{"compound": "nickel indium gallium nitride (Ni6InGaN)", "space_group": "P4/nmm", "method": "PET-OMat-S (machine-learned potential)", "cell volume (Z = 2) [Å³]": 207.8}
{"compound": "Zn3PtSn8", "space_group": "Pm-3m", "method": "r2SCAN+SOC", "unit cell volume (12 atoms) [Å³]": 291.3, "volume per atom [Å³]": 24.27}
{"compound": "Ag2Zn3", "space_group": "R-3m", "method": "HISS", "unit cell volume (hexagonal axes) [Å³]": 234.4, "number of formula units Z": 3}
{"compound": "Zr4CN3", "space_group": "C2/m", "method": "GGA-PBEsol", "volume of the conventional unit cell (16 atoms) [Å³]": 192.7}
{"compound": "gallium ruthenium oxide (Ga2RuO5)", "space_group": "P-1", "method": "r²SCAN", "volume of the unit cell (32 atoms) [Å³]": 359.4}
{"compound": "potassium sodium aluminum hydride (K2NaAlH6)", "space_group": "Fm-3m", "method": "r²SCAN", "volume of the conventional unit cell (40 atoms) [Å³]": 520.4}
{"compound": "rubidium chromium oxide (Rb3CrO8)", "space_group": "I-42m", "method": "r²SCAN", "unit-cell volume [Å³]": 380.8, "number of atoms in the cell": 24, "volume per atom [Å³]": 15.87}
{"compound": "ordered Hf0.5Zr0.25Ti0.25S0.5Se1.5", "space_group": "Cm", "method": "r2SCAN+D3(BJ)", "unit cell volume (24 atoms) [Å³]": 570.4}
{"compound": "BeAl2O4 (beryllium aluminate)", "space_group": "R-3", "method": "r²SCAN", "volume of the conventional unit cell (hexagonal axes, Z = 18) [Å³]": 1294}
{"compound": "intermetallic TiNbMoAl", "space_group": "P4mm", "method": "GGA-PBEsol", "unit cell volume [Å³]": 64.17, "number of formula units Z": 1}
{"compound": "Mg3V2O8", "space_group": "R-3m", "method": "r²SCAN", "unit cell volume (hexagonal axes) [Å³]": 426.8, "number of atoms in the cell": 39}
{"compound": "InAl4AsPSb3", "space_group": "P1", "method": "MS1", "cell volume [Å³]": 271.7, "number of formula units Z": 1}
{"compound": "InGaS2", "space_group": "P-1", "method": "r2SCAN+rVV10", "unit cell volume [Å³]": 178.4, "number of formula units Z": 2}
{"compound": "Ag2ZnFe2S5", "space_group": "Cc", "method": "r²SCAN", "volume of the conventional unit cell [Å³]": 827.6, "number of atoms in the cell": 40}
{"compound": "LiCrVO4F", "space_group": "P-1", "method": "r2SCAN+U", "volume of the unit cell [Å³]": 185.4, "number of atoms in the cell": 16, "volume per atom [Å³]": 11.59}
{"compound": "In (indium)", "space_group": "Cmce", "method": "revPBE", "unit cell volume (8 atoms) [Å³]": 249.6}
{"compound": "Ba5Cl2Br8", "space_group": "P4/n", "method": "GGA-PBEsol", "volume of the conventional unit cell [Å³]": 1014, "number of formula units Z": 2, "volume per atom [Å³]": 33.78}
{"compound": "Ca4SiI2Br2", "space_group": "P-42m", "method": "PET-OMAD-S (machine-learned potential)", "unit cell volume [Å³]": 338.5, "number of formula units Z": 1, "volume per atom [Å³]": 37.61}
{"compound": "Sr2Ag2AsPb", "space_group": "P-6m2", "method": "MACE-MPA-0 (machine-learned potential)", "volume of the unit cell [Å³]": 170.9, "number of formula units Z": 1}
{"compound": "zinc-blende GaAs", "space_group": "F-43m", "method": "GGA-PBE", "cell volume V (8 atoms) [Å³]": 189.9}
{"compound": "Sn3SeTe2", "space_group": "P-3m1", "method": "WC", "cell volume (Z = 1) [Å³]": 176.0, "volume per atom [Å³]": 29.34}
{"compound": "AlGa2B3N3P3", "space_group": "P31m", "method": "GGA-PBE", "cell volume V (Z = 1) [Å³]": 142.7, "volume per atom [Å³]": 11.89}
{"compound": "CuNiH3", "space_group": "Pm-3m", "method": "MS1", "unit cell volume [Å³]": 32.70, "number of formula units Z": 1}
{"compound": "intermetallic Ni5Ru3", "space_group": "Amm2", "method": "MACE-MPA-0 (machine-learned potential)", "volume of the conventional unit cell (16 atoms) [Å³]": 193.4}